First-principles data

compound, symmetry, theory, cell volume [Å³], number of atoms in the cell
Au5CdP, #123, r2SCAN meta-GGA, 127.5, 7